Computed values

r²SCAN shifted to the HSE06 gap predicts that Rb2Sr2WO6 [No. 12] has a long-wavelength limit of the optical refractive index n_∞ of 1.82, an ion-clamped dielectric constant of 3.32, an index of refraction at 589 nm of 1.86, a double refraction at long wavelengths of 0.053, a Δn(589 nm) of 0.057 and an Abbe number (ν_d) of 28.
DFT-PBEsol gives Ba2BiTaO6 [No. 148] ((10-10) biaxial strain, ε = +1%) an average volume per atom of 16 Å³ per atom.
isotropic Eliashberg theory in r²SCAN predicts that CaMg4Ga2 [P42/mnm] has an isotropic Eliashberg T_c of 1.4 K.
DFT-r2SCAN gives Ba2Si3O8 [P21] a convex hull distance ΔE_hull of 0.0 meV/atom, a cohesive energy of 6.34 eV atom⁻¹ and a mass density of 3.96 g/cm³. Experimentally, Ba2Si3O8 (orthorhombic) has a density of 3.93 g/cm³.
DFT-HSE06 gives Zr3PdPt2Zn3In3 [No. 44] (at 20 GPa) a computed band gap of 0.0 eV.
DFT-r2SCAN gives YAuOS [No. 17] a G of 17.9 GPa, a modulus of elasticity in tension of 49.5 GPa, a lateral contraction ratio ν of 0.38, a mass density of 6.54 g/cm³, a B of 68.0 GPa and a universal anisotropy index A^U of 16.
r²SCAN+U predicts that SrLa2Co3O9 [No. 1] has an O 2p PDOS per atom integrated over occupied states of 5.0 and a centre of gravity of the occupied O 2p states with respect to the top of the valence band of -2.51 eV.
r²SCAN+rVV10 with HSE06 band edges gives Ga2O3(100) (C2/m) on MnO2(110) (P42/mnm) a valence band lineup (Ga2O3 measured from MnO2) of 0.38 eV and a conduction band lineup (Ga2O3 measured from MnO2) of 2.78 eV.
DFT-r2SCAN gives Mo2RuB2 [Pnnm] an ε″ (interband, 0.5 eV) of 98, an ε″ (interband, 0.75 eV) of 71, an ε″ (interband, 1 eV) of 57, an ε″ (interband, 1.25 eV) of 43, an ε″ (interband, 1.5 eV) of 37 and an ε″ (interband, 2 eV) of 33.
r²SCAN with HSE06 band edges gives the point defect Va(Be) in Be2GeSiAs4 [No. 82] (position 2a, x/a = 0, y/b = 0, z/c = 0) (remark: further charges may be stable) a ZPL for capture of a valence-band hole (initial charge state -2) of 0.72 eV, a relaxation energy for hole capture in charge state -2 of 0.10 eV, a mean phonon energy of the q → q + 1 hole-capture transition with q = -2 of 33 meV, a lower limit of the Huang-Rhys parameter for hole capture at q = -2 of 3.0, a crossing-point barrier for nonradiative multiphonon hole capture by the center in charge state -2 of 0.98 eV and an E_em (radiative h⁺ capture, initial charge -2) of 0.62 eV.
r²SCAN+rVV10 gives the Rh2P(111) (Fm-3m)/LuTaO4(010) (P2/c) interface a minimum atom–atom distance between film and substrate of 2.21 Å and an interface dipole Δ of 0.45 eV.
PET-OMat-S (machine-learned potential) predicts that VAlO3 [P21/m] (remark: not the ground state; without LO-TO splitting) has a top zone-centre optical mode of 816 cm^-1.
r²SCAN0 predicts that Ti2Pd2GaSb [No. 40] (at 2.5 GPa) has a computed minimum direct energy gap of 1.648 eV.
DFT-r2SCAN gives YScGe2O7 [No. 5] a k²_max (thickness-shear mode) of 33.2 %, a thin-film piezo coefficient e31f (max.) of 1.64 C/m2 and a largest piezoelectric energy harvesting (PEH) figure of merit of 20.9 GPa.
DFT-r2SCAN gives YScAu [No. 62] a volume-normalized absorption cross section of a small nanosphere in water (400–700 nm) of 20 μm²/μm³ and a volume-normalized absorption cross section of a small nanosphere in water (700–1350 nm) of 5.6 μm²/μm³.
r²SCAN+rVV10 predicts that C4H10AuO2PSe2 [Iba2] has a bulk modulus K of 13 GPa.
DFT-r2SCAN predicts that Cs2LiPO4 [Cmc21] has an ε(0) of 7.
r²SCAN+rVV10 gives BaSr2Bi2 [No. 164] a computed band gap of 1.3 eV.
r²SCAN+rVV10 predicts that ScInSn [No. 63] has a G of 44 GPa and a modulus of elasticity in tension of 109 GPa.
DFT-r2SCAN gives cubic GaMo4S8 a convex hull distance ΔE_hull of 0.0 meV/atom, a cohesive energy of 4.69 eV atom⁻¹ and a mass density of 5.03 g/cm³.
DFT-r2SCAN gives TlCd2InCl8 [No. 12] a r2SCAN band gap without spin-orbit coupling of 2.98 eV.
DFT-HSE06 predicts that Cd4Zn3S6Se [No. 160] (at 2 GPa) has a computed band gap of 1.8 eV.
optB88-vdW predicts that Mg3Cd [No. 221] has a computed band gap of 0.0 eV.
DFT-r2SCAN gives Mn3AlC [No. 221] a G of 79 GPa and a modulus of elasticity in tension of 193 GPa.
rVV10 gives PtV2S6 [No. 12] (+2% strain along [010], no Poisson relaxation) an average DOS within approximately ±0.2 eV of the Fermi level of 0.206 states/eV per atom, an E(ε) − E(0) of 3.541 meV/atom and a uniaxial tensile stress (negative in compression) of 3.015 GPa.
TM gives the point defect In(Ta) (site 1 of 2) in 6R-tantalum disulfide (substituted fraction x = 1/8) an average DOS within approximately ±0.4 eV of the Fermi level of 0.443 states/eV per atom.
DFT-r2SCAN gives HfTiSb [Pnma] a bulk modulus K of 125 GPa.
DFT-r2SCAN predicts that Cd3BeO4 [No. 31] has an electron effective mass along [100] of 0.20 mₑ, a b-axis electron effective mass of 0.21 mₑ and a conduction-band effective mass along c of 0.22 mₑ.
r²SCAN + spin-orbit coupling gives hole-type charge carriers in AlTi4N3 [No. 194] (remark: The undoped crystal's own electrons and holes change the coefficient by 10 μV/K or more up to 10²¹ per cm³ at 300 K, up to 10²¹ at 600 K and up to 10²¹ at 900 K, and the second set's often at heavier doping and lower temperature too. Those values, of which some even have their sign reversed, hang on the overlap, and on giving electrons and holes the same relaxation time. r2SCAN can close a real gap. HSE06 gives these bands no gap) a S (900 K, doping 1e+18 cm⁻³) of -42 μV K⁻¹, a S (900 K, doping 1e+19 cm⁻³) of -42 μV K⁻¹, a S (900 K, doping 1e+20 cm⁻³) of -40 μV K⁻¹ and a S (900 K, doping 1e+21 cm⁻³) of -18 μV K⁻¹.
r²SCAN+rVV10 gives K2TlRhCl8 [No. 10] a conduction-band effective mass of 2.50 mₑ.
r²SCAN+rVV10 predicts that La4RhSe3 [No. 65] has a Drude plasma frequency of 2.50 eV, a square root of the mean-square Fermi velocity of 3.17 ×10⁵ m/s, a product of resistivity and mean free path of 26.6 ×10⁻¹⁶ Ω m², a lowest free-carrier plasma energy of 1.86 eV, a largest intraband plasma frequency of 3.16 eV and a resistivity scaling figure of merit ρλ for the best axis of 17.2 ×10⁻¹⁶ Ω m².
r²SCAN+rVV10 with HSE06 band edges predicts that the point defect Al(Si) in stannite Cu2ZnSiTe4 has an acceptor ionization energy (0/−) of 0.04 eV and a (0/−) charge transition level below the CBM of 0.99 eV.